{"formula": "Ti2V2Ga3", "sg": "Cmmm", "xc": "r2SCAN meta-GGA", "imaginary dielectric function ε2 (interband only) at 0.5 eV": 67, "imaginary dielectric function ε2 (interband only) at 0.75 eV": 39, "imaginary dielectric function ε2 (interband only) at 1 eV": 32, "imaginary dielectric function ε2 (interband only) at 1.25 eV": 28, "imaginary dielectric function ε2 (interband only) at 1.5 eV": 27, "imaginary dielectric function ε2 (interband only) at 2 eV": 24}
{"formula": "rhombohedral Sr-La-Ir compound SrLa2Ir", "sg": "R-3m, no. 166", "xc": "r2SCAN meta-GGA", "imaginary dielectric function ε2 (interband only) at 0.5 eV": 55, "imaginary dielectric function ε2 (interband only) at 0.75 eV": 49, "imaginary dielectric function ε2 (interband only) at 1 eV": 32, "imaginary dielectric function ε2 (interband only) at 1.25 eV": 23, "imaginary dielectric function ε2 (interband only) at 1.5 eV": 17, "imaginary dielectric function ε2 (interband only) at 2 eV": 6.4}